Calculated properties

glassy SiN (atomic ratio Si:N = 42.9:57.1), germanium incorporated on the silicon site (Ge_Si), average over sites
functional: HSE
remark: this method missed its lab check in oxides; a learned potential made the glass; only 2 of 6 sites gave a value
-2 → -1 charge transition level above the valence band top, atoms fixed in the relaxed structure of charge state -2: 0.87 eV
vertical trap depth below the conduction band edge for q = -2 → -1: 3.42 eV

glassy O-Al (40 at.% Al, balance O), phosphorus incorporated on the aluminum site (P_Al), average over sites
functional: HSE
remark: this method missed its lab check; a learned potential made the glass
+1 → +2 charge transition level above the valence band top, atoms fixed in the relaxed structure of charge state +1: 0.70 eV
vertical trap depth below the conduction band edge for q = +1 → +2: 4.76 eV
+1 → 0 charge transition level above the valence band top, atoms fixed in the relaxed structure of charge state +1: 5.09 eV
vertical trap depth below the conduction band edge for q = +1 → 0: 0.37 eV
-1 → 0 charge transition level above the valence band top, atoms fixed in the relaxed structure of charge state -1: 2.48 eV
vertical trap depth below the conduction band edge for q = -1 → 0: 2.98 eV

glassy O-Ta (28.6 at.% Ta, balance O), bromine incorporated on the oxygen site (Br_O), average over sites
functional: HSE
remark: this method missed its lab check; a learned potential made the glass; only 2 of 6 sites gave a value
-1 → 0 charge transition level above the valence band top, atoms fixed in the relaxed structure of charge state -1: 3.32 eV
vertical trap depth below the conduction band edge for q = -1 → 0: 1.63 eV

glassy O-Sc (40 at.% Sc, balance O), hydrogen interstitial defect (H_i), average over sites
functional: HSE
remark: this method missed its lab check; a learned potential made the glass; only 1 of 6 sites gave a value
0 → -1 charge transition level above the valence band top, atoms fixed in the relaxed structure of charge state 0: 5.42 eV
vertical trap depth below the conduction band edge for q = 0 → -1: -0.10 eV

glassy O-Al-Mg (28.6 at.% Al and 14.3 at.% Mg, balance O), niobium incorporated on the aluminum site (Nb_Al), average over sites
functional: HSE
remark: this method missed its lab check; a learned potential made the glass
-1 → 0 charge transition level above the valence band top, atoms fixed in the relaxed structure of charge state -1: 3.25 eV
vertical trap depth below the conduction band edge for q = -1 → 0: 1.92 eV

glassy O-Ge (33.3 at.% Ge, balance O), molybdenum incorporated on the germanium site (Mo_Ge), average over sites
functional: HSE
remark: this method missed its lab check; a learned potential made the glass
0 → +1 charge transition level above the valence band top, atoms fixed in the relaxed structure of charge state 0: 2.29 eV
vertical trap depth below the conduction band edge for q = 0 → +1: 2.94 eV
-1 → 0 charge transition level above the valence band top, atoms fixed in the relaxed structure of charge state -1: 3.75 eV
vertical trap depth below the conduction band edge for q = -1 → 0: 1.47 eV

glassy O-Zn-Sn (20 at.% Zn and 20 at.% Sn, balance O), hydrogen incorporated on the oxygen site (H_O), average over sites
functional: HSE
remark: this method missed its lab check; a learned potential made the glass; only 1 of 6 sites gave a value
0 → -1 charge transition level above the valence band top, atoms fixed in the relaxed structure of charge state 0: 3.06 eV
vertical trap depth below the conduction band edge for q = 0 → -1: -0.62 eV

glassy O-Hf-Si (16.7 at.% Hf and 16.7 at.% Si, balance O), carbon incorporated on the oxygen site (C_O), average over sites
functional: HSE
remark: this method missed its lab check; a learned potential made the glass
0 → +1 charge transition level above the valence band top, atoms fixed in the relaxed structure of charge state 0: 1.37 eV
vertical trap depth below the conduction band edge for q = 0 → +1: 4.57 eV
-1 → 0 charge transition level above the valence band top, atoms fixed in the relaxed structure of charge state -1: 1.32 eV
vertical trap depth below the conduction band edge for q = -1 → 0: 4.62 eV
-1 → -2 charge transition level above the valence band top, atoms fixed in the relaxed structure of charge state -1: 5.03 eV
vertical trap depth below the conduction band edge for q = -1 → -2: 0.90 eV

amorphous HfO2, Se on Hf's site, mean over sites
functional: HSE
remark: this method missed its lab check; a learned potential made the glass; only 1 of 5 sites gave a value
0 → +1 charge transition level above the valence band top, atoms fixed in the relaxed structure of charge state 0: -0.08 eV
vertical trap depth below the conduction band edge for q = 0 → +1: 5.63 eV

glassy O-Ti (33.3 at.% Ti, balance O), antimony incorporated on the titanium site (Sb_Ti), average over sites
functional: HSE
remark: this method missed its lab check; a learned potential made the glass
0 → +1 charge transition level above the valence band top, atoms fixed in the relaxed structure of charge state 0: 1.66 eV
vertical trap depth below the conduction band edge for q = 0 → +1: 2.59 eV
0 → -1 charge transition level above the valence band top, atoms fixed in the relaxed structure of charge state 0: 3.57 eV
vertical trap depth below the conduction band edge for q = 0 → -1: 0.68 eV
-1 → 0 charge transition level above the valence band top, atoms fixed in the relaxed structure of charge state -1: 1.01 eV
vertical trap depth below the conduction band edge for q = -1 → 0: 3.23 eV

glassy Al-N (50 at.% N, balance Al), sodium interstitial defect (Na_i), average over sites
functional: HSE
remark: this method missed its lab check in oxides; a learned potential made the glass; only 1 of 6 sites gave a value
0 → +1 charge transition level above the valence band top, atoms fixed in the relaxed structure of charge state 0: 0.75 eV
vertical trap depth below the conduction band edge for q = 0 → +1: 2.72 eV

glassy Al-O-N (42.9 at.% O and 14.3 at.% N, balance Al), gallium incorporated on the aluminum site (Ga_Al), average over sites
functional: HSE
remark: this method missed its lab check in oxides; a learned potential made the glass; only 3 of 6 sites gave a value; often inside a band
-1 → -2 charge transition level above the valence band top, atoms fixed in the relaxed structure of charge state -1: 4.85 eV
vertical trap depth below the conduction band edge for q = -1 → -2: -0.36 eV

glassy O-In (40 at.% In, balance O), nitrogen interstitial defect (N_i), average over sites
functional: HSE
remark: this method missed its lab check; a learned potential made the glass
0 → +1 charge transition level above the valence band top, atoms fixed in the relaxed structure of charge state 0: 0.89 eV
vertical trap depth below the conduction band edge for q = 0 → +1: 1.21 eV
-1 → 0 charge transition level above the valence band top, atoms fixed in the relaxed structure of charge state -1: 0.94 eV
vertical trap depth below the conduction band edge for q = -1 → 0: 1.17 eV
-3 → -2 charge transition level above the valence band top, atoms fixed in the relaxed structure of charge state -3: 1.21 eV
vertical trap depth below the conduction band edge for q = -3 → -2: 0.90 eV